[r2SCAN+rVV10] Cs2N4O14U [P2_1/c, #14]: shear modulus = 11 GPa, modulus of elasticity = 28 GPa
[DFT-r2SCAN] La3Mg4Rh4 [Immm, #71]: shear modulus = 23 GPa, modulus of elasticity = 62 GPa
[DFT-r2SCAN] Mg4Zr5 [I4/mmm, #139]: shear modulus = 35.2 GPa, modulus of elasticity = 89.7 GPa, transverse contraction ratio = 0.27, density = 4.52 g cm⁻³, bulk modulus (K) = 65.6 GPa, universal elastic anisotropy index = 2.0
[r2SCAN+rVV10] C8H10K2N2Zn [C2/c, #15]: shear modulus = 5.0 GPa, modulus of elasticity = 13.0 GPa, transverse contraction ratio = 0.30, density = 1.54 g cm⁻³, bulk modulus (K) = 10.4 GPa, universal elastic anisotropy index = 0.75